| Formula | Symmetry | System | Theory | Result | experiment |
|---|---|---|---|---|---|
| RbCl | R3m | - | HSE06+BSE | lowest direct exciton binding energy 1.023 eV; energy of the lowest optically active exciton 4.979 eV; refractive index at λ = 589 nm from the Bethe–Salpeter equation 1.694 | RbCl (Fm-3m): refractive index = 1.479 (at 2000 nm) |
| thortveitite-type scandium pyrogermanate | No. 12 | under biaxial strain of +3% in the (100) plane | HSE06+BSE | lowest direct exciton binding energy 0.922 eV; energy of the lowest optically active exciton 5.193 eV; refractive index at λ = 589 nm from the Bethe–Salpeter equation 1.960 | unstrained Sc2Ge2O7 (C2/m): refractive index = 1.847 |
| ZrNaPO5 | No. 15 | under biaxial strain of +3.6% in the (001) plane | HSE06+BSE | lowest direct exciton binding energy 1.428 eV; energy of the lowest optically active exciton 4.863 eV; strong optical absorption onset E_onset at 10 μm⁻¹ 4.731 eV; reflectivity at 589 nm 9.636 %; refractive index at 589 nm 1.900 | - |
| carbon disulfide (CS2) | No. 64 | biaxially strained by +4.5% in the (010) plane, cell otherwise fixed | HSE06+BSE | lowest direct exciton binding energy 3.263 eV; energy of the lowest optically active exciton 3.455 eV | - |
| hexagonal lithium peroxide | No. 194 | - | HSE06+BSE | lowest direct exciton binding energy 2.556 eV; energy of the lowest optically active exciton 3.626 eV | - |
| K2S2O5 | P21/m | -2.25% biaxial strain in the (001) plane | HSE06+BSE | lowest direct exciton binding energy 2.110 eV; energy of the lowest optically active exciton 2.889 eV; refractive index at λ = 589 nm from the Bethe–Salpeter equation 1.723 | - |
| ZnSnS2 | No. 186 | 2D sheet, layer count 1 | HSE06+BSE | lowest direct exciton binding energy 0.517 eV | - |
| AlAg2NaF6 | No. 225 | at 1.5 gigapascals | HSE06+BSE | lowest direct exciton binding energy 2.092 eV; refractive index at λ = 589 nm from the Bethe–Salpeter equation 1.583 | - |
| NbTaAl2O8 | No. 3 | - | HSE06+BSE | lowest direct exciton binding energy 0.869 eV; energy of the lowest optically active exciton 4.495 eV; strong optical absorption onset E_onset at 10 μm⁻¹ 4.362 eV; reflectivity at 589 nm 14.69 %; refractive index at 589 nm 2.243 | - |
| tin(IV) fluoride (SnF4) | No. 15 | - | G0W0+BSE | lowest direct exciton binding energy 1.391 eV; energy of the lowest optically active exciton 5.423 eV; refractive index at λ = 589 nm from the Bethe–Salpeter equation 1.589 | - |
| SnRb2H5F | No. 107 | - | HSE06+BSE | lowest direct exciton binding energy 0.917 eV | - |
| Nb2BiYO8 | No. 82 | - | HSE06+BSE | lowest direct exciton binding energy 0.412 eV; energy of the lowest optically active exciton 4.074 eV; refractive index at λ = 589 nm from the Bethe–Salpeter equation 2.438 | - |
| SnPbNa2Cl6 | No. 146 | - | HSE06+BSE | lowest direct exciton binding energy 0.777 eV; energy of the lowest optically active exciton 3.473 eV; refractive index at λ = 589 nm from the Bethe–Salpeter equation 2.214 | - |
| β-cristobalite silica | No. 122 | under biaxial strain of +1.6% in the (001) plane | HSE06+BSE | lowest direct exciton binding energy 1.394 eV; refractive index at λ = 589 nm from the Bethe–Salpeter equation 1.542 | unstrained SiO2 (amorphous, fused silica glass): refractive index = 1.458 (at 589 nm); unstrained SiO2 (α-quartz, P3121): exciton binding energy = 0.6 eV (single crystal, approximate, absorption edge minus first exciton peak) |
| TlSbF4 | C2 | +1% biaxial strain in the (001) plane | HSE06+BSE | lowest direct exciton binding energy 1.290 eV; energy of the lowest optically active exciton 4.164 eV; refractive index at λ = 589 nm from the Bethe–Salpeter equation 1.864 | - |
| C2H18ZnN2O12S2 | No. 2 | at 1 gigapascals | G0W0+BSE | lowest direct exciton binding energy 1.490 eV; refractive index at λ = 589 nm from the Bethe–Salpeter equation 1.589 | - |